HfPdNiZn (space group F-43m) by MACE-MPA-0 (machine-learned potential) => volume of the unit cell 244.2 Å³, number of atoms in the cell 16
perovskite TlCrO3 by r2SCAN+U => volume of the unit cell 221.8 Å³, number of formula units Z 4, volume per atom 11.09 Å³
RbNaSiO3 (space group P21) by r2SCAN+rVV10 => volume of the unit cell 172.4 Å³, number of atoms in the cell 12
LuNiIr (space group Imma) by r²SCAN => volume of the unit cell 189.5 Å³, number of formula units Z 4, volume per atom 15.79 Å³
Ru5Cu (space group P-6m2) by OFR2 => volume of the unit cell (6 atoms) 79.29 Å³
Cs2LiCr3F12 (space group R-3m) by PBE+U => volume of the unit cell (hexagonal axes, 54 atoms) 862.9 Å³
Pt2CuAl (space group P4/mmm) by PET-OMAD-S (machine-learned potential) => volume of the unit cell (4 atoms) 54.38 Å³
B2 nickel monosilicide by SevenNet-0 (machine-learned potential) => volume of the unit cell 23.16 Å³, number of atoms in the cell 2, volume per atom 11.58 Å³
Mn2InB2 (space group Cmmm) by BEEF-vdW => volume of the unit cell (10 atoms) 105.9 Å³
Ga4PAs2Sb (space group I-4) by r2SCAN+rVV10 => volume of the unit cell (16 atoms) 371.9 Å³
Sr2InGe (space group P21/m) by r²SCAN => volume of the unit cell 260.5 Å³, number of formula units Z 2
ZrHf2S3Se3 (space group P3m1) by HSE06+D3(BJ) => volume of the unit cell (Z = 1) 202.5 Å³
Mg4InGaBi2N8 (space group Pm) by GGA-PBEsol => volume of the unit cell 224.8 Å³, number of formula units Z 1
Mg2Hf3Zr2O12 (space group P-1) by r²SCAN => volume of the unit cell 220.2 Å³, number of formula units Z 1
Pb2HgTe3 (space group P-3m1) by WC => volume of the unit cell (6 atoms) 189.1 Å³
Ga3Te2 (space group C2/m) by GGA-PBEsol => volume of the unit cell (10 atoms) 239.4 Å³, volume per atom 23.94 Å³